Computed values

compound  space group  functional  unit-cell volume [Å³]  number of formula units Z
Rb3K3OSe2  Fmm2  HSE06  1155  4